compound  symmetry  theory  result
monoclinic C9H3FMn2O6  No. 15  r²SCAN+rVV10  distance to the convex hull 166 meV atom⁻¹; E_coh 5.73 eV atom⁻¹; mass density 2.36 g/cm³
monoclinic YbTaF7  No. 11  DFT-r2SCAN  distance to the convex hull 0.0 meV atom⁻¹; E_coh 5.53 eV atom⁻¹; mass density 7.45 g/cm³; DFT+SOC formation energy -3.732 eV atom⁻¹
hexagonal Fe(BF4)3  No. 176  r²SCAN+U+rVV10  distance to the convex hull 51 meV atom⁻¹; mass density 2.96 g/cm³
orthorhombic Na2CuNiF7  No. 74  r²SCAN+U  distance to the convex hull 0.0 meV atom⁻¹; mass density 3.78 g/cm³